Simulation summary

formula; space group; theory; Fröhlich scattering fraction for holes in the impurity-free crystal at 600 K [%]; best-to-worst-axis S²σ ratio at 600 K from AMSET, at the hole concentration that maximises the best-axis S²σ; peak thermoelectric power factor (PF) for holes along the most favorable axis calculated with AMSET at 600 K [μW/(cm K²)]; p-type conductivity at p = 10¹⁹ cm⁻³ and 600 K (AMSET) [S/cm]; hole mobility at p = 10¹⁹ cm⁻³ and 600 K (AMSET) [cm2/V·s]
ZnCN2; I-42d; AMSET without the carriers' screening of phonons (r2SCAN's bands fitted to HSE06's, with spin-orbit coupling); 93; 4.3; 12.1; 2; 1